DFT results

r2SCAN run on Sr2Ca3Pt4 in P21/c finished: worst-axis resistivity scaling figure of merit ρ0 × λ = 44.1 ×10⁻¹⁶ Ω m²